r²SCAN predicts that Mn3FeIr4 in Pmmm has a CIE 1976 lightness of 85, an a* (CIELAB colour) of 0.00, a CIELAB b* (+ yellow, − blue) of -1 and a metric chroma C*_ab of 1.
r²SCAN gives CsH2Pd in Cmcm a CIE 1976 lightness of 45, an a* (CIELAB colour) of -1, a CIELAB b* (+ yellow, − blue) of -1 and a metric chroma C*_ab of 1.
r²SCAN gives SSc2Y in R3m a CIE 1976 lightness of 77, an a* (CIELAB colour) of -1, a CIELAB b* (+ yellow, − blue) of 4 and a metric chroma C*_ab of 4.
r²SCAN gives La3PdZn in C2/m a CIE 1976 lightness of 84, an a* (CIELAB colour) of -3, a CIELAB b* (+ yellow, − blue) of 5 and a metric chroma C*_ab of 6.